{"compound": "amorphous 74.3SnO2-9.3In2O3-16.4WO3 (mol%)", "method": "r2SCAN+rVV10", "remark": "a learned potential made the glass", "density (d) [g/cm³]": 6.689, "Young's modulus [GPa]": 113.229, "mean cation coordination number": 5.768, "mean bond length [angstrom]": 2.050, "energy of formation [eV atom⁻¹]": -1.833}